First-principles data

Within hybrid DFT (HSE06), WCo$_2$RuP$_4$ (P$\bar{6}$m2) is found to have a theoretical band gap with spin-orbit coupling of 0.00 eV.
Within hybrid DFT (HSE06), a random alloy of AgIn0.1Al0.9Te2 (I-42d) is found to have a theoretical band gap with spin-orbit coupling of 1.80 eV and a theoretical gap bowing of 0.53 eV.
Within DFT (r2SCAN), ScTaGa (P4/nmm) is found to have a theoretical band gap with spin-orbit coupling of 0.00 eV.
Within DFT (r2SCAN), FePt (C2/m) is found to have a theoretical band gap with spin-orbit coupling of 0.00 eV. Experimentally, FePt (P4/mmm) has a band gap of 0 eV (metallic, no gap).
Within DFT (r2SCAN), BiO$_2$ (P4$_2$/mnm) is found to have a theoretical band gap with spin-orbit coupling of 0.00 eV. In the lab, BiO2 (monoclinic, C2/c) shows an optical gap of 2.0 eV (powder, UV-Vis diffuse reflectance).
Within DFT (r2SCAN), Ir$_2$ZnGe (P4/mmm) is found to have a theoretical band gap with spin-orbit coupling of 0.00 eV.
A randomly mixed alloy of (Y$_{0.896}$Lu$_{0.104}$)$_2$O$_3$ (Ia$\bar{3}$) was studied in hybrid DFT (HSE06), where its theoretical band gap with spin-orbit coupling equals 5.46 eV, its theoretical least direct gap equals 5.68 eV, its theoretical gap bowing equals 0.17 eV and its bowing with spin-orbit coupling equals 1.59 eV.
Within DFT (r2SCAN), Ta$_5$V$_5$Ga$_6$ (Pm) is found to have a theoretical band gap with spin-orbit coupling of 0.00 eV.